Calculated properties

We ran r²SCAN on Co₃W₂Si Laves phase and found that its plasma frequency is 2.90 eV, its rms Fermi velocity is 2.12 ×10⁵ m/s, its resistivity times mean free path is 14.0 ×10⁻¹⁶ Ω m², its lowest plasma frequency is 2.66 eV, its highest plasma frequency is 3.32 eV and its resistivity times mean free path along best axis is 11.3 ×10⁻¹⁶ Ω m².